According to SevenNet-0 (machine-learned potential), Cu3 O8 Ta2 [P-1] (remark: not the ground state) has a conventional cell volume of 158.3 Å³ and a number of atoms in the cell of 13. At the PBEsol level, N2 Ti1 Zr1 [P-6m2] shows a conventional cell volume (4 atoms) of 42.21 Å³ and a volume per atom of 10.55 Å³. At the PET-OMat-S (machine-learned potential) level, N4 Nb1 Ta1 V2 [Pmm2] shows a conventional cell volume (8 atoms) of 79.16 Å³. At the r2SCAN level, Al1 In3 Zr12 [P4/mmm] shows a conventional cell volume of 351.0 Å³ and a number of atoms in the cell of 16. At the r2SCAN level, Ga1 Ge1 Li2 Mn4 [P4/mmm] shows a conventional cell volume (8 atoms) of 113.8 Å³. At the PBE level, As2 In3 Sb1 [Imm2] shows a conventional cell volume of 381.8 Å³ and a number of formula units Z of 2. According to PET-OMat-S (machine-learned potential), V5B6 [Cmmm] has a conventional cell volume (22 atoms) of 192.8 Å³ and a volume per atom of 8.766 Å³. According to RPBE, Hf1 O5 W1 [Pm] has a conventional cell volume of 99.74 Å³ and a number of atoms in the cell of 7. At the r2SCAN level, rock-salt GeS [Fm-3m] shows a conventional cell volume (8 atoms) of 155.7 Å³. According to r2SCAN, Cu1 Ir1 Mo6 [P4/mmm] has a conventional cell volume (Z = 1) of 119.2 Å³. At the GFN1-xTB (tight binding) level, Mo3 Se8 W1 [Pm] (remark: doubtful: it relaxed to a cell whose proportions differ from the given one's by over 8%) shows a conventional cell volume of 235.6 Å³ and a number of atoms in the cell of 12. According to PBEsol, Pb3 S3 Te4 Zn4 [R3m] has a conventional cell volume (hexagonal axes, Z = 3) of 1238 Å³. At the r2SCAN level, Ti3W2MoB4 [Amm2] shows a conventional cell volume (20 atoms) of 228.0 Å³. At the HSE06 level, Ca2Ir3As [R-3m] shows a conventional cell volume (hexagonal axes, 18 atoms) of 316.0 Å³ and a volume per atom of 17.56 Å³. According to r2SCAN, Co3 Hf1 [Pm-3m] has a conventional cell volume (4 atoms) of 50.84 Å³. At the r2SCAN level, Ho3 S4 [Cmmm] shows a conventional cell volume of 327.9 Å³, a number of formula units Z of 2 and a volume per atom of 23.42 Å³. At the AM05 level, O6 Sr2 Ti1 Zr1 [I4/m] shows a conventional cell volume of 256.3 Å³, a number of formula units Z of 2 and a volume per atom of 12.82 Å³. According to BEEF-vdW, Ba2 O6 Pd1 Zr1 [Fm-3m] has a conventional cell volume (Z = 4) of 569.2 Å³ and a volume per atom of 14.23 Å³. At the HSE06+D3 level, BiSbTeSe2 [R3m] shows a conventional cell volume (hexagonal axes, 15 atoms) of 417.6 Å³. At the AM05 level, Ga1 Y2 [I4/mmm] shows a conventional cell volume of 153.2 Å³ and a number of atoms in the cell of 6. According to PET-OMat-S (machine-learned potential), Cr1 Nb2 Zn1 [P4/mmm] has a conventional cell volume (Z = 1) of 63.02 Å³ and a volume per atom of 15.75 Å³. According to MACE-MPA-0 (machine-learned potential), Ca2 La1 Ni1 [P4mm] has a conventional cell volume (Z = 1) of 126.1 Å³. At the r2SCAN level, Cu1 Ru2 [P6_3/mmc] shows a conventional cell volume of 79.03 Å³, a number of formula units Z of 2 and a volume per atom of 13.17 Å³. According to r2SCAN, Mn1 Si1 Th1 [P4/nmm] has a conventional cell volume of 124.6 Å³, a number of formula units Z of 2 and a volume per atom of 20.77 Å³. At the PET-OMAD-S+D3(BJ) (machine-learned potential) level, Al2 Ga1 N3 [Cmc2_1] shows a conventional cell volume of 254.0 Å³ and a number of formula units Z of 4. According to LDA, TiVSi [P4/nmm] has a conventional cell volume of 82.54 Å³ and a number of formula units Z of 2. According to r2SCAN, O6 Rb1 Sb1 V2 [I-42m] has a conventional cell volume of 228.0 Å³ and a number of atoms in the cell of 20. At the r2SCAN+SOC level, Al1 Hf1 Ti6 [P-6m2] shows a conventional cell volume of 141.5 Å³ and a number of formula units Z of 1. According to r2SCAN, Se1 Zn1 has a conventional cell volume (8 atoms) of 181.9 Å³. At the Stillinger-Weber (force field) level, Hg4Cd4Se4TeS3 [Imm2] shows a conventional cell volume of 878.3 Å³ and a number of formula units Z of 2. According to SevenNet-0 (machine-learned potential), Mg9InSi2 [P4/mmm] has a conventional cell volume of 248.4 Å³ and a number of atoms in the cell of 12. At the rev-vdW-DF2 level, Se1 Sn2 Te3 [P3m1] shows a conventional cell volume of 193.6 Å³, a number of atoms in the cell of 6 and a volume per atom of 32.27 Å³.